DFT results

BaGe2As2 (space group P42mc) by r2SCAN+rVV10 and r2SCAN -> average ion-clamped dielectric constant 12.36